At the DD-RSH-CAM level, a Nb atom occupying a Zr lattice site (NbZr) in wadeite (K2ZrSi3O9) shows a trap level Et − Ev (+1/0) of 5.40 eV, a trap depth Ec − Et (+1/0) of 3.72 eV, a trap level Et − Ev (0/-1) of 7.04 eV, a trap depth Ec − Et (0/-1) of 2.08 eV, a trap level Et − Ev (-1/-2) of 8.80 eV and a trap depth Ec − Et (-1/-2) of 0.32 eV.

According to r²SCAN, HfZn2Al3 (Cmmm) has an unscreened Drude plasma energy of 5.00 eV, a minimum unscreened ħω_p over polarizations of 4.57 eV, an energy of the lowest-lying plasmon of 15.99 eV, an absorptance averaged over the solar spectrum in the opaque limit of 39 %, a visible light transmittance of a 10 nm film of 12 % and a width of the energy range where the principal components of Re ε differ in sign of 0.00 eV.

According to r2SCAN+rVV10, Sr2GaSnSe5 (Cmc2_1) has a mean Bader charge on strontium atoms of 1.52 e, a mean Bader charge on gallium atoms of 1.04 e, a mean Bader charge on tin atoms of 1.12 e and a mean Bader charge on selenium atoms of -1.04 e.

According to r2SCAN shifted to the HSE06 gap, RbLiPuO3 (P2_1/m) has a refractive index at 33° from [001] at a wavelength of 589 nm of 1.73, a RI at 589 nm (vibration direction 51° from a) of 2.00 and an index of refraction along b at a wavelength of 589 nm of 2.05.

According to HSE06 with spin–orbit coupling, holes in Sn3TeSeS (P21/m) has a S (900 K, doping 1e+18 cm⁻³) of -70 uV/K, a S (900 K, doping 1e+19 cm⁻³) of 346 uV/K, a S (900 K, doping 1e+20 cm⁻³) of 239 uV/K and a S (900 K, doping 1e+21 cm⁻³) of 89 uV/K.

At the PBEsol+DMFT level, Pd3In (Pm-3m) (+0.8% uniaxial strain along [110]) shows a maximum long-time d-shell magnetic moment in the paramagnetic phase of 0.033 Bohr magnetons, a largest instantaneous d-shell magnetic moment of 0.676 Bohr magnetons and a quasiparticle mass enhancement of 1.055.

According to GGA-PBEsol, TaMnO2F4 (P4/mmm) (1 + 1 superlattice) has a calculated electronic band gap of 0.00 eV.

According to r²SCAN, BaCu2P2S6 (P-1) has an abs(CQ) for Cu of 14.9 MHz, a Cu NQR frequency ν_NQR (highest line) of 7.88 MHz, a main component Vzz of the EFG tensor at P of -1.14 ×10²¹ V/m² and a P quadrupolar asymmetry parameter ηQ of 0.94.